Dy2ZnTiO6 (Pm, no. 6), (100) facet by r2SCAN → surface energy σ 0.79 J m⁻²
Sr2NiGe2 (C2/m, no. 12), (010) facet, 6.4-Å-thick slab by r²SCAN+SOC (remark: doubtful: it includes the strain energy of another functional's geometry) → surface energy σ 0.94 J m⁻²
Ba2CaF6 (Immm, no. 71), (001) facet, top layer Ba, then 2 F by r2SCAN → surface energy σ 0.53 J m⁻²
Zn9Ga4Te11 (Pm, no. 6), (100) facet by r²SCAN+rVV10 → surface energy σ 0.47 J m⁻²
Fe2GeSi (P4/mmm, no. 123), (110) facet, spin-paired calculation by r²SCAN+rVV10 → surface energy σ 1.71 J m⁻²
Ta2BC (Cmcm, no. 63), (101) facet by PBEsol → surface energy σ 2.57 J m⁻²
Ba2ZnAs2 (Ibam), (130) surface by r2SCAN → surface energy σ 0.50 J m⁻²
Ti4NiAl7 (Immm, no. 71), (001) facet, 12.0-Å-thick slab by MACE-MPA-0 (machine-learned potential) → surface energy σ 1.77 J m⁻²
ScWO4 (Cmmm), (010) surface, 3.5 Å film by PBEsol → surface energy σ 0.94 J m⁻²
Ti2GaB2 (P-6m2), (10-13) surface by r2SCAN → surface energy σ 2.63 J m⁻²
LaRuIrB2 (I-4m2), (100) surface, 5.9 Å film by SG4 → surface energy σ 2.50 J m⁻²
Hf6Zn6N (Fd-3m, no. 227), (111) facet by r2SCAN → surface energy σ 1.84 J m⁻²
KSmP4O12 (C2/c, no. 15), (110) facet, top layer O, then Sm by r2SCAN → surface energy σ 0.57 J m⁻²
CsSnSb (Pnma), (210) surface by r2SCAN → surface energy σ 0.14 J m⁻²
Cs2AgCuO4 (Amm2), (010) surface, 5.2 Å film by HISS (remark: doubtful: it includes the strain energy of another functional's geometry) → surface energy σ 0.12 J m⁻²
NiAs-type MgTe (P63/mmc), (10-11) surface by r2SCAN → surface energy σ 0.44 J m⁻²
Sn16SeS31 (R3m), (11-20) surface by r2SCAN (remark: perhaps lowered by a distortion) → surface energy σ 0.45 J m⁻²
Nd3ScBi5 (P6_3/mcm, no. 193), (11-20) facet by r²SCAN+rVV10 → surface energy σ 0.81 J m⁻²
Ni3Au2CuSn6 (P-31m, no. 162), (11-20) facet, 7.0-Å-thick slab by PBEsol → surface energy σ 1.06 J m⁻²
Bi2Cu3O8 (P21/c), (100) surface, ending in O over O and Bi by r2SCAN → surface energy σ 0.69 J m⁻²
Sr3NTe (Cmcm, no. 63), (130) facet by r2SCAN → surface energy σ 0.38 J m⁻²
wurtzite-derived ZnTiN2, (110) facet, top layer TiN, then N by r2SCAN → surface energy σ 2.11 J m⁻²
Ca2MnAlSi2 (P-3m1, no. 164), (10-12) facet by r2SCAN → surface energy σ 0.67 J m⁻²
Mg2HgTe3 (Cc), (010) surface, ending in MgHgTe2 over Mg2Te2 by r²SCAN+rVV10 → surface energy σ 0.36 J m⁻²